DFT results

## BaSrCa$_{2}$Sb$_{2}$ (space group I4mm)
HISS+SOC results
unit cell volume: 435.9 Å³
number of formula units Z: 2

## Cd6Ag2Ga (space group P-3m1)
PET-MAD-S 1.6 (machine-learned potential) results
unit-cell volume (9 atoms): 179.5 Å³